Simulation summary

Calculations on MgGa<sub>2</sub>GeN<sub>4</sub> (Pmn2<sub>1</sub>, #31) with DFT-r2SCAN yield a net moment per formula unit of 0.00 μB.